Simulation summary

compound & space group & method & remark & magnetic moment per formula unit [μB] \\
\hline
LiMnCl3 & C2/m & r2SCAN+U & - & 0.00 \\
phenakite-type LiAlGeO₄ & - & r2SCAN+rVV10 & - & 0.00 \\
monoclinic Na₂MnSnSTe₃ & Cm, monoclinic & r²SCAN & another spin order may be lower & 5.00 \\
rhombohedral CaFe(CN)₂ & R3̄m, rhombohedral & r²SCAN & - & 0.00 \\
monoclinic Tl₃Mn₂PaSe₆ (thallium manganese protactinium selenide) & C2/m, monoclinic & r2SCAN+rVV10 & - & 0.00 \\
rhombohedral Mn₂Fe₄CdGe (manganese iron cadmium germanide) & R3̄m, rhombohedral & TPSS & another spin order may be lower & 11.53 \\
SO4 & C2/c & r2SCAN+D3(BJ) & another spin order may be lower & 2.0 \\
tetragonal intermetallic ThMn₂Zn₂ & I4/mmm, tetragonal & r²SCAN & - & 0.00 \\